With r²SCAN, we obtain for Ho3Cu4Sn4 in Immm a g(EF) of 0.19 per eV per atom.
With r²SCAN+rVV10, we obtain for CaSn2Se4 in Cmcm, #63 an optical dielectric constant (real part, 633 nm) of 11 and an imaginary part of the relative permittivity at 633 nm of 4.7.
Calculations on ZrAl2Si in Cmcm, #63 with r²SCAN yield a formation energy of -0.4 eV/atom.
Calculations on electrons as charge carriers in CdInAsS in R3m, #160 with r²SCAN + SOC (remark: The undoped crystal's own electrons and holes change the coefficient by 10 μV/K or more up to 10¹⁸ per cm³ at 900 K, and the second set's often at heavier doping and lower temperature too. Those values hang on the gap, and on giving electrons and holes the same relaxation time. r2SCAN usually makes a gap too narrow. HSE06 gives these bands a gap of 0.80 eV) yield a thermopower at 600 K for a doping level of 1e+18 cm⁻³ of -253 μV K⁻¹ and a thermopower at 600 K for a doping level of 1e+19 cm⁻³ of -104 μV K⁻¹.
Calculations on K2ZrSi3O9 in P6_3/m, #176 with r²SCAN yield a 11 component of the elastic stiffness tensor in Voigt notation of 122 GPa, a 12 component of the elastic stiffness tensor in Voigt notation of 23.8 GPa, a 13 component of the elastic stiffness tensor in Voigt notation of 44.1 GPa, a 33 component of the elastic stiffness tensor in Voigt notation of 164 GPa and a 44 component of the elastic stiffness tensor in Voigt notation of 31.6 GPa.
Calculations on ScPd2In7 in I4/mmm with r²SCAN yield an optical dielectric constant (real part, 633 nm) of -11 and an imaginary part of the relative permittivity at 633 nm of 28.
With HSE06, we obtain for paraelectric strontium bismuth tantalate in I4/mmm, #139 a theoretical VBM–CBM gap of 3.6 eV. As measured, SrBi2Ta2O9 (Cmc21) has a band gap of 3.94 eV (photoconductivity).
With r²SCAN, we obtain for double perovskite K2NaAlH6 an average QTAIM charge of K of 0.80 e, an average QTAIM charge of Na of 0.82 e, an average QTAIM charge of Al of 2.35 e and an average QTAIM charge of H of -0.80 e.
Calculations on ScNi4Zn2 in I4/mmm, #139 with r²SCAN yield a nearest-neighbour Ni–Ni distance of 2.37 Å, a nearest-neighbour Zn–Zn distance of 2.42 Å and a minimum scandium–nickel bond distance d_min of 2.61 Å.
Calculations on CsKFeCl4 in P2_1, #4 with r²SCAN+U+rVV10 yield a number of 3p electrons per chlorine atom in filled states of 5.7 and an occupied Cl 3p band center relative to the valence band maximum of -2.61 eV.
Calculations on Fe2Co3Ga in P-3m1 with PBEsol yield a ρ of 8.90 g/cc, a decomposition energy (negative if stable) of 1 meV atom⁻¹ and a density of states at the Fermi level of 0.35 per eV per atom.
With rVV10, we obtain for Re4S3Se5 in P3m1 (on the lattice of W4S3Se5) a lowest optical phonon frequency at Γ (imaginary shown as negative) of 13.06 cm-1.
Calculations on the Ga vacancy in AgZnGaS3 in Cm, #8 with r²SCAN with HSE06 band edges yield a (2-/3-) CTL above the VBM of 1.66 eV and a (2-/3-) CTL below the CBM of 0.27 eV.
With r²SCAN+rVV10, we obtain for NaSnSb in P6_3mc, #186 a g(EF) of 0.027 per eV per atom.
With r²SCAN+U+rVV10, we obtain for MnH2I5 in P1, #1 an abs(m_spin) on Mn (SOC) of 4.47 μ_B.
With r²SCAN with HSE06 band edges, we obtain for Si substituting for Ga in BaNdGaO4 in P2_12_12_1, #19 a number of unpaired electrons (q = +1) of 0.00, a number of unpaired electrons (q = 0) of 1 and a number of unpaired electrons (q = -1) of 0.00.
Calculations on Ge substituting for Al next to Si substituting for Al in α-alumina with r²SCAN yield a lowest energy found at a separation of 3.85 Å relative to the nearest-neighbor pair (charge state +2) of -0.08 eV.
With HSE06, we obtain for a Te-on-Al antisite in YAlTeO6 in P-31c, #163 a (3+/1+) CTL above the VBM of 2.64 eV and a (3+/1+) CTL below the CBM of 3.00 eV.
With HSE06, we obtain for BaAgZr2F11 in I4_1/a, #88 a theoretical lowest direct bandgap of 5.69 eV and a theoretical band gap including spin-orbit coupling of 5.61 eV.
Calculations on Zn2AlPN4 in I-4 with optB86b-vdW+U yield an atomic volume of 10 Å³ per atom.
With PBEsol+DMFT, we obtain for Pd8GaTe2 in P-1 a largest paramagnetic-state d-shell local moment at long times of 0.020 μ_B, a largest instantaneous d-electron local moment of 0.691 μ_B and a quasiparticle mass enhancement of 1.040.
With HSE06, we obtain for TlVAsI6 in P312, #149 a theoretical lowest direct bandgap of 2.34 eV and a theoretical band gap including spin-orbit coupling of 2.13 eV.
With r²SCAN + SOC, we obtain for Ag2AuAsS4 in I-4, #82 (remark: The undoped crystal's own electrons and holes change the coefficient by 10 μV/K or more up to 10¹⁸ per cm³ at 300 K, up to 10¹⁹ at 600 K and up to 10²⁰ at 900 K, and the second set's often at heavier doping and lower temperature too. Those values, of which some even have their sign reversed, hang on the gap, and on giving electrons and holes the same relaxation time. r2SCAN usually makes a gap too narrow. HSE06 gives these bands a gap of 0.83 eV) a Sa (undoped, 300 K) of -248 μV K⁻¹, a Sa (undoped, 600 K) of -117 μV K⁻¹, a Sa (undoped, 900 K) of -83 μV K⁻¹, a Sc (undoped, 300 K) of -243 μV K⁻¹, a Sc (undoped, 600 K) of -122 μV K⁻¹ and a Sc (undoped, 900 K) of -94 μV K⁻¹.
With r²SCAN with HSE06 band edges, we obtain for a Br-on-N antisite in Li6NBr3 in Ibca, #73 (site 8a at 0 0 0) (remark: further charges may be stable) a (2+/1+) CTL above the VBM of 2.67 eV, a (2+/1+) CTL below the CBM of 0.81 eV and a (1+/0) CTL above the VBM of 3.29 eV.